DFT results

[PBEsol] Fe6PtNi in P4/mmm, P4/mmm order with 67% unlike pairs (remark: doubtful: the cells may differ in a second way, such as a distortion that only some of them made, so their differences needn't come from the stated change): energy relative to the Fm-3m order = -17.57 meV/atom